At the r2SCAN+rVV10 level, O<sub>8</sub>PdRe<sub>2</sub> in P-3, #147 shows a ⟨V<sub>Bader</sub>⟩(Pd) of 13.7 Å3, a ⟨V<sub>Bader</sub>⟩(Re) of 12.0 Å3 and a ⟨V<sub>Bader</sub>⟩(O) of 16.4 Å3. According to r²SCAN, Rb3Tl3SnO8 in R-3m has a Sn–O nearest-neighbor distance of 2.11 Å, a Tl–O nearest-neighbor distance of 2.27 Å and a Rb–O nearest-neighbor distance of 2.86 Å. At the r²SCAN level, GaInSn<sub>4</sub> in Immm, #71 shows a d<sub>NN</sub>(Sn–Sn) of 3.10 Å and an In–Ga nearest-neighbor distance of 3.11 Å. According to r2SCAN with HSE06 band edges, a Bi<sub>i</sub> center in bismuth(III) selenite (Bi<sub>2</sub>(SeO<sub>3</sub>)<sub>3</sub>) in P2<sub>1</sub>/c, #14 (remark: further charges may be stable) has an ε(3+/+) − E<sub>v</sub> of 2.59 eV, an E<sub>c</sub> − ε(3+/+) of 2.19 eV, an ε(+/-) − E<sub>v</sub> of 2.73 eV, an E<sub>c</sub> − ε(+/-) of 2.05 eV, an ε(-/2-) − E<sub>v</sub> of 3.67 eV and an E<sub>c</sub> − ε(-/2-) of 1.11 eV. According to LDA, L12 Au<sub>3</sub>Ni has a lowest ω<sub>opt</sub>(Γ) (< 0 if imaginary) of 94.14 cm⁻¹. At the r2SCAN+U level, MgCdNp2O8 in Cmmm shows an average partial charge on magnesium by Bader partitioning of 1.78 e, an average partial charge on cadmium by Bader partitioning of 1.41 e, an average partial charge on neptunium by Bader partitioning of 2.85 e and an average partial charge on oxygen by Bader partitioning of -1.11 e. According to HSE06, Br<sub>6</sub>FePt in C2/c, #15 has a computed E<sub>g</sub> (1L) of 2.13 eV. According to r²SCAN, As<sub>4</sub>Ca<sub>2</sub>PdPt<sub>3</sub> in P-4m2, #115 has a volume-normalized absorption cross section of a small nanosphere in water (400–700 nm) of 25 μm²/μm³ and a volume-normalized absorption cross section of a small nanosphere in water (700–1350 nm) of 5.3 μm²/μm³.